DFT results

formula; symmetry; theory; result
scheelite-type potassium perruthenate; -; PBEsol; "cell volume 398.4 Å³; number of atoms in the cell 24; volume per atom 16.60 Å³"
intermetallic Co2AuSn4; R-3m, rhombohedral; r2SCAN; unit cell volume (hexagonal axes, Z = 3) 405.7 Å³
intermetallic ZnCuAl; Ama2, orthorhombic; HSE06; "unit cell volume 167.4 Å³; number of formula units Z 4"
potassium cadmium fluoride (K2CdF4); I4/mmm, tetragonal; r2SCAN; "unit cell volume (14 atoms) 253.8 Å³; volume per atom 18.13 Å³"
gold sulfide (Au8S); F-43m, cubic; SevenNet-l3i5 (machine-learned potential); unit cell volume (36 atoms) 731.9 Å³
bismuth oxyiodate (BiO(IO3)); Pca21, orthorhombic; r2SCAN+D4; unit cell volume (Z = 4) 355.7 Å³
intermetallic VZnHgGa; Amm2, orthorhombic; r2SCAN; "cell volume V 250.9 Å³; number of formula units Z 4"
GaAl7P8; Pm; r2SCAN; cell volume (16 atoms) 328.5 Å³
holmium copper sulfide (HoCuS2); Pnma, orthorhombic; r2SCAN; unit cell volume (16 atoms) 326.1 Å³
intermetallic Ca2Pt2Ga; Immm, orthorhombic; r2SCAN+SOC; "volume of the conventional unit cell 210.6 Å³; number of atoms in the cell 10"
Zr4Y2C5ClF; R3m, rhombohedral; r2SCAN+rVV10; "cell volume V (hexagonal axes) 576.4 Å³; number of atoms in the cell 39"
CePt2; Fd-3m; r2SCAN; "unit cell volume 467.5 Å³; number of atoms in the cell 24"